Sc<sub>6</sub>TcTl<sub>2</sub> [P-62m, #189] / r2SCAN meta-GGA / average net Bader charge per Sc atom: 1.34 e / average net Bader charge per Tc atom: -3.52 e / average net Bader charge per Tl atom: -2.27 e
PdRbSe [C2/m, #12] / r2SCAN+rVV10 / average net Bader charge per Rb atom: 0.78 e / average net Bader charge per Pd atom: -0.10 e / average net Bader charge per Se atom: -0.69 e
Dy5Sb3 [P63/mcm] / r2SCAN+rVV10 / average net Bader charge per Dy atom: 1.15 e / average net Bader charge per Sb atom: -1.91 e
Ca<sub>7</sub>MnN<sub>6</sub> [Pbcn, #60] / r2SCAN meta-GGA / average net Bader charge per Ca atom: 1.39 e / average net Bader charge per Mn atom: 1.40 e / average net Bader charge per N atom: -1.85 e